DFT results

1. melt-quenched amorphous tin-oxygen (33.3 at.% Sn and 66.7 at.% O), hydrogen interstitial defect, site-averaged, EF at the VBM, chemical potential referenced to molecular H2: HSE06 (remark: this method failed its lab check; a learned potential made the glass) formation energy (charge +1) -3.64 eV
2. amorphous InGaZnO4, H on O's site, mean over sites, Fermi level at the valence band's top, against H2 molecules and O2 molecules: r²SCAN (remark: the same calculation in HSE06 failed its lab check; a learned potential made the glass) formation energy (charge +1) 1.79 eV
3. yttrium(III) fluoride, neutral fluorine monovacancy (on the site with bonds of Y 2.29, Y 2.30, Y 2.50 Å), orthorhombic, q = 0, unpaired electrons: 1: RPA+ on HSE06's orbitals (remark: not checked against measurements) formation energy (against half a free F2 molecule) 7.10 eV
4. melt-quenched amorphous hafnium-silicon-nitrogen-oxygen (18.2 at.% Hf, 18.2 at.% Si, 18.2 at.% N and 45.5 at.% O), manganese-for-silicon substitution, averaged over sites, EF = E_VBM, μ_Mn from δ-Mn and μ_Si from elemental Si: r²SCAN (remark: the same calculation in HSE06 failed its lab check in oxides; a learned potential made the glass) formation energy (charge +1) 3.14 eV, formation energy (charge 0) 3.48 eV, formation energy (charge -1) 4.32 eV, formation energy (charge -2) 6.25 eV